Simulation summary

formula	space group	case	functional	remark	result
Pt(001) on Mg-ended KMgF3(001) (cubic perovskite structure)	-	-	r²SCAN+rVV10	this method failed a lab check: a work of adhesion's change between two substrates	interfacial work of separation 0.60 J/m^2; adhesion energy W$_{ad}$ (capped at twice the metal's surface energy) 0.60 J/m^2; contact angle 140 °
La$_3$NS$_3$	Pnma	temp. 300 K	r²SCAN	-	median speed of heat-carrying phonons along the highest-κ direction 1.6 km s⁻¹; median relaxation time of heat-carrying phonons along the highest-κ direction 6.3 ps
AgInSn$_2$	R3m	-	r²SCAN	-	principal component of the electric field gradient at the silver site 2.08 ×10²¹ V/m²; EFG asymmetry parameter η at the Ag site 0.00; principal component of the electric field gradient at the indium site 0.35 ×10²¹ V/m²; EFG asymmetry parameter η at the In site 0.00; absolute value of eQV_zz/h at the indium nucleus 6.61 MHz; highest nuclear quadrupole resonance frequency of indium 1.10 MHz
spinel Y2MgS4	Fd-3m	electrons	r²SCAN + SOC	-	peak thermoelectric power factor per relaxation time at 300 K for a thermopower magnitude of 100 μV/K or more 2.7 ×10¹⁰ W/(m K² s); peak thermoelectric power factor per relaxation time at 600 K for a thermopower magnitude of 100 μV/K or more 7.5 ×10¹⁰ W/(m K² s); peak thermoelectric power factor per relaxation time at 900 K for a thermopower magnitude of 100 μV/K or more 25 ×10¹⁰ W/(m K² s)
Ag2CdGeS4	I-42m	electrons	r²SCAN + SOC	-	Seebeck coefficient (1e+18 cm⁻³ doping, 600 K) -357 μV/K; Seebeck coefficient (1e+19 cm⁻³ doping, 600 K) -174 μV/K; Seebeck coefficient (1e+20 cm⁻³ doping, 600 K) -58 μV/K
ZrVCo	Amm2	-	r²SCAN	-	ρλ product along the least favorable axis 42.8 ×10⁻¹⁶ Ω m²
Ge$_{0.375}$Ni$_{0.625}$O	Fm$\bar{3}$m	random solid solution	r²SCAN+U	The cell didn't keep the structure that is given, since its atoms moved up to 1.1 Å from their sites and it was strained by 5%, so its values are those of a distorted form	mean atomic volume 11.4 A^3/atom
Ca$_5$Sn$_3$	I4/mcm	-	r²SCAN	-	elastic constant C$_{11}$ 72.5 GPa; elastic constant C$_{12}$ 23.4 GPa; elastic constant C$_{13}$ 20.7 GPa; elastic constant C$_{33}$ 46.4 GPa; elastic constant C$_{44}$ 24.7 GPa; elastic constant C$_{66}$ 39.2 GPa
SiSb	R3m	-	HSE06+D3(BJ)	-	theoretical E$_{gap}$ 0.00 eV
film of cubic AuZn(100) on cubic SrO(100)	-	-	r²SCAN+rVV10 with HSE06 band edges	this method failed a lab check: a barrier's change between two metals on one substrate	Schottky barrier to the conduction band 0.917 eV; Schottky barrier to the valence band 3.86 eV
IrPd$_5$	Cmmm	-	r²SCAN	-	absorptive part of the interband relative permittivity at 0.5 eV 175; absorptive part of the interband relative permittivity at 0.75 eV 102; absorptive part of the interband relative permittivity at 1 eV 59; absorptive part of the interband relative permittivity at 1.25 eV 43; absorptive part of the interband relative permittivity at 1.5 eV 34; absorptive part of the interband relative permittivity at 2 eV 23
Cs2BaCdAs2	Pccm	-	HSE06	-	theoretical E$_{gap}$ 1.11 eV
Ta2WMo6	C2/m	-	r²SCAN	-	Fermi-level DOS including spin-orbit effects 0.45 per eV per atom
ordered InP$_{0.25}$As$_{0.5}$Sb$_{0.25}$	P$\bar{4}$2m	-	PET-OMAD-S (machine-learned potential)	-	mean atomic volume 29.0 A^3/atom
Rb$_2$AlH$_5$	P4/mmm	-	r²SCAN	-	Al–H nearest-neighbor distance 1.73 angstrom; Rb–H nearest-neighbor distance 2.88 angstrom
Mg$_2$NiRuGe$_2$	Ibam	-	r²SCAN	-	number of electrons in occupied 3d states per Ni atom 9.0; barycentre of the filled part of the Ni 3d band referenced to the Fermi energy -2.15 eV; number of electrons in occupied 4d states per Ru atom 7.7; barycentre of the filled part of the Ru 4d band referenced to the Fermi energy -2.65 eV; number of electrons in occupied 4s states per Ge atom 1.6; barycentre of the filled part of the Ge 4s band referenced to the Fermi energy -9.22 eV
barium hydroxide bromide	Pnma	point defect F$_{O}$, under the most favorable growth conditions for the defect	r²SCAN with HSE06 band edges	-	formation energy (charge 0, Fermi level at VBM) 3.39 eV; formation energy (charge -1, Fermi level at VBM) 6.57 eV
AgCoS$_2$	P6$_3$/mmc	-	r²SCAN	-	density of states effective mass for electrons 1.6 m₀; electron effective density of states (Nc) at 300 K 5e+19 cm^-3; CB1–CB2 separation 0.76 eV; effective hole mass 2.2 m₀; hole density-of-states effective mass 5.1 m₀; valence-band effective DOS at 300 K 2.9e+20 cm^-3
Pr$_3$ReO$_8$	P2$_1$/c	-	r²SCAN	-	B/G 2.43; longitudinal wave velocity 5.39 km s⁻¹; shear-wave speed c$_s$ 2.77 km s⁻¹; average sound velocity 3.11 km s⁻¹; T$_D$ 387 K; minimum lattice thermal conductivity 1.1 W m⁻¹ K⁻¹
cubic LaRh$_2$(111) on top of fcc Au(111), lattice match 2	-	-	r²SCAN+rVV10	-	interfacial work of separation 2.72 J/m^2; minimum interfacial distance 2.68 angstrom; ΔΦ (LaRh$_2$ relative to Au) -2.18 eV
HfNbGe2Sb2	P4mm	-	r²SCAN	metallic, and in good metals electrons carry most of the heat	B/G 1.41; longitudinal wave velocity 5.02 km s⁻¹; shear-wave speed c$_s$ 3.03 km s⁻¹; average sound velocity 3.35 km s⁻¹; T$_D$ 368 K; minimum lattice thermal conductivity 0.84 W m⁻¹ K⁻¹
C$_{15}$H$_{13}$BrO$_5$S	P$\bar{1}$	-	r²SCAN + SOC	-	SOC-induced valence-band spin splitting 0.00 meV; valence-band spin-splitting strength α$_v$ 0.00 eV Å; spin-splitting energy ΔE (CB) 0.00 meV; SOC-induced spin-splitting parameter α (conduction band) 0.00 eV Å
Y$_2$Au$_2$In$_3$	C2/m	-	r²SCAN	-	plasma frequency 3.96 eV; rms electron group velocity at E$_F$ 5.81 ×10⁵ m/s; ρ$_0$ × λ 19.6 ×10⁻¹⁶ Ω m²; minimum plasma frequency 3.30 eV; max. plasma freq. 4.37 eV; figure of merit ρλ along the optimal transport axis 16.7 ×10⁻¹⁶ Ω m²
ordered BiSeI$_{0.5}$Br$_{0.5}$	Pm	+2.4% uniaxial deformation along [001]	DD-r²SCANH	-	theoretical lowest direct band-gap energy E$_{dir}$ 2.498 eV